DFT results

## ZnPt₂Ba₃Si₃ (No. 189)
DFT (r2SCAN) results
total spin moment: 0.00 μB/formula unit

## Fe2CoNi (Pmmm)
DFT (PBEsol) results
net moment per formula unit: 7.12 μB